DFT results

[r²SCAN] Au9In4 alloyed with Zn at 4 of 36 Au positions (remark: it fails the test of stability): relative volume change upon formation from the pure elements = -2.38 %, ΔfH = -0.1742 eV/atom, signed distance to the convex hull of competing phases (negative if stable) = 0.0326 eV/atom
[r²SCAN] FeSn phase: relative volume change upon formation from the pure elements = -6.70 %, ΔfH = 1.18 kJ/mol, signed distance to the convex hull of competing phases (negative if stable) = 1.18 kJ/mol, elastic modulus = 134.900 GPa, bulk modulus (K) = 93.7 GPa, modulus of rigidity = 53.5 GPa